DFT results

According to r²SCAN+rVV10, C$_{18}$H$_{8}$BrClF$_{2}$O$_{3}$ in P$\bar{1}$ has a volume of 11.4 Å³/atom.